DFT results

According to r2SCAN+rVV10, trigonal CsAgTcBr6 (P312) has an energy above the convex hull of 90 meV atom⁻¹, a cohesion energy of 3.02 eV atom⁻¹ and a density of 4.06 g/cm³.
According to r2SCAN, orthorhombic KSrAsO4 (P212121) has an energy above the convex hull of 0.0 meV atom⁻¹, a cohesion energy of 4.72 eV atom⁻¹ and a density of 4.12 g/cm³.
At the r2SCAN level, KHoSiS4 (P21) (remark: 4f levels left out) shows an energy above the convex hull of 0.0 meV atom⁻¹ and a density of 3.47 g/cm³.
According to r2SCAN, Rb3Y3PuO8 (R-3m) has an energy above the convex hull of 29 meV atom⁻¹, a cohesion energy of 5.76 eV atom⁻¹, a density of 5.39 g/cm³ and a formation energy with SOC of -3.056 eV atom⁻¹.